- Sr₂CuO₂IBr (I4mm): r2SCAN+rVV10 abs(m_spin) on Cu (SOC) 0.50 μB
- NiGaIO6 (P-31c): r2SCAN abs(m_spin) on Ni (SOC) 1.70 μB
- LiBa4Np3O12 (Im-3m): r2SCAN abs(m_spin) on Np (SOC) 1.60 μB
- EuIrSi3 (I4mm): r2SCAN abs(m_spin) on Eu (SOC) 6.62 μB
- K₄Re₂OCl₁₀ (I4/mmm): r2SCAN+rVV10 abs(m_spin) on Re (SOC) 1.02 μB
- CmRhIr (Imma): r2SCAN Cm spin moment magnitude (with SOC) 6.70 μB, total spin mag. moment incl. SO coupling 6.83 μB per formula unit
- ScNpMoO₆ (P4₂nm): r2SCAN+U abs(m_spin) on Np (SOC) 1.31 μB, abs(m_spin) on Mo (SOC) 1.61 μB, total spin mag. moment incl. SO coupling 3.93 μB per formula unit
- Tl₂MnPa₂S₆ (C2/m): r2SCAN+rVV10 abs(m_spin) on Mn (SOC) 4.38 μB, abs(m_spin) on Pa (SOC) 0.76 μB, total spin mag. moment incl. SO coupling 3.16 μB per formula unit
- MnPtAuZn (P4mm): r2SCAN abs(m_spin) on Mn (SOC) 4.05 μB
- Li₂SrPuBr₈ (P1̄): r2SCAN+U abs(m_spin) on Pu (SOC) 3.83 μB, total spin mag. moment incl. SO coupling 3.86 μB per formula unit
- Ba₄CaPa₃O₁₂ (Im3̄m): r2SCAN abs(m_spin) on Pa (SOC) 0.21 μB, total spin mag. moment incl. SO coupling 0.29 μB per formula unit
- Ba₃Ir₂O₉ (R3̄c): r2SCAN abs(m_spin) on Ir (SOC) 0.90 μB
- tungsten(V) chloride (WCl₅) (C2/m): r2SCAN+U+rVV10 abs(m_spin) on W (SOC) 0.59 μB, total spin mag. moment incl. SO coupling 0.96 μB per formula unit
- LaZrAu₂Ga₂ (P6̄m2): r2SCAN abs(m_spin) on Zr (SOC) 0.18 μB, total spin mag. moment incl. SO coupling 0.59 μB per formula unit
- Na2AmSe3 (C2/m): r2SCAN+rVV10 abs(m_spin) on Am (SOC) 5.44 μB, abs(m_spin) on Se (SOC) 0.22 μB, total spin mag. moment incl. SO coupling 4.90 μB per formula unit
- PbOsCl₆ (C2/c): r2SCAN+rVV10 abs(m_spin) on Os (SOC) 1.05 μB